Calculated properties

[r²SCAN] Ag2 Al1 Cr2 S6 in #12: principal EFG component V_zz at the Ag site = -21.2 ×10²¹ V/m², EFG asymmetry parameter η at the Ag site = 0.00, principal EFG component V_zz at the Al site = 0.52 ×10²¹ V/m², EFG asymmetry parameter η at the Al site = 0.17, magnitude of C_Q(Al) = 1.83 MHz, frequency of the uppermost Al NQR line = 0.545 MHz
[r2SCAN+rVV10] Ba1 Br8 Rb6 in #225: principal EFG component V_zz at the Rb site = 0.78 ×10²¹ V/m², EFG asymmetry parameter η at the Rb site = 0.69, magnitude of C_Q(Rb) = 2.51 MHz, frequency of the uppermost Rb NQR line = 1.35 MHz, principal EFG component V_zz at the Ba site = 0.00 ×10²¹ V/m²
[r²SCAN] Cl3 H1 Sr1 in #14: principal EFG component V_zz at the Sr site = -2.94 ×10²¹ V/m², EFG asymmetry parameter η at the Sr site = 0.79, magnitude of C_Q(Sr) = 21.7 MHz, frequency of the uppermost Sr NQR line = 3.43 MHz, principal EFG component V_zz at the H site = 1.44 ×10²¹ V/m², EFG asymmetry parameter η at the H site = 0.01
[r²SCAN] Mo3 Ni1 S4 in #2: principal EFG component V_zz at the Ni site = -6.08 ×10²¹ V/m², EFG asymmetry parameter η at the Ni site = 0.52, magnitude of C_Q(Ni) = 23.8 MHz, frequency of the uppermost Ni NQR line = 12.4 MHz
[r²SCAN] S1 Sc1 Se1 Y1 in #160: principal EFG component V_zz at the Se site = 2.79 ×10²¹ V/m², EFG asymmetry parameter η at the Se site = 0.00, principal EFG component V_zz at the S site = -0.92 ×10²¹ V/m², EFG asymmetry parameter η at the S site = 0.00, magnitude of C_Q(S) = 1.54 MHz, frequency of the uppermost S NQR line = 0.771 MHz
[r²SCAN] C2 Cr6 N1 in #162: principal EFG component V_zz at the Cr site = -3.24 ×10²¹ V/m², EFG asymmetry parameter η at the Cr site = 0.74, magnitude of C_Q(Cr) = 11.7 MHz, frequency of the uppermost Cr NQR line = 6.38 MHz, principal EFG component V_zz at the C site = 0.38 ×10²¹ V/m², EFG asymmetry parameter η at the C site = 0.80
[r²SCAN] Ca2 Cu1 Ga4 Pt3 in #115: principal EFG component V_zz at the Ca site = 1.48 ×10²¹ V/m², EFG asymmetry parameter η at the Ca site = 0.22, magnitude of C_Q(Ca) = 1.46 MHz, frequency of the uppermost Ca NQR line = 0.312 MHz, principal EFG component V_zz at the Cu site = 3.54 ×10²¹ V/m², EFG asymmetry parameter η at the Cu site = 0.00
[r2SCAN+rVV10] Br3 Cu1 K1 Na1 in #11: principal EFG component V_zz at the K site = 1.16 ×10²¹ V/m², EFG asymmetry parameter η at the K site = 0.99, magnitude of C_Q(K) = 1.69 MHz, frequency of the uppermost K NQR line = 0.974 MHz, principal EFG component V_zz at the Na site = 0.165 ×10²¹ V/m², EFG asymmetry parameter η at the Na site = 0.30
[r2SCAN+rVV10] Bi2 Pt1 Sr1 in #65: principal EFG component V_zz at the Sr site = -3.77 ×10²¹ V/m², EFG asymmetry parameter η at the Sr site = 0.06, magnitude of C_Q(Sr) = 27.8 MHz, frequency of the uppermost Sr NQR line = 4.64 MHz, principal EFG component V_zz at the Bi site = 53.9 ×10²¹ V/m², EFG asymmetry parameter η at the Bi site = 0.26
[r²SCAN] Ba2 Ge6 Pd1 in #164: principal EFG component V_zz at the Ba site = -1.72 ×10²¹ V/m², EFG asymmetry parameter η at the Ba site = 0.00, magnitude of C_Q(Ba) = 9.82 MHz, frequency of the uppermost Ba NQR line = 4.91 MHz, principal EFG component V_zz at the Pd site = -9.30 ×10²¹ V/m², EFG asymmetry parameter η at the Pd site = 0.00
[r2SCAN+rVV10] Cl5 O1 Rb2 Ta1 in #107: principal EFG component V_zz at the Rb site = -2.20 ×10²¹ V/m², EFG asymmetry parameter η at the Rb site = 0.63, magnitude of C_Q(Rb) = 7.09 MHz, frequency of the uppermost Rb NQR line = 3.77 MHz, principal EFG component V_zz at the Ta site = -35.3 ×10²¹ V/m², EFG asymmetry parameter η at the Ta site = 0.00
[r2SCAN+rVV10] Ca2 S6 Tl2 U1 in #12: principal EFG component V_zz at the Tl site = -6.07 ×10²¹ V/m², EFG asymmetry parameter η at the Tl site = 0.09, principal EFG component V_zz at the Ca site = 1.02 ×10²¹ V/m², EFG asymmetry parameter η at the Ca site = 0.01, magnitude of C_Q(Ca) = 1.01 MHz, frequency of the uppermost Ca NQR line = 0.215 MHz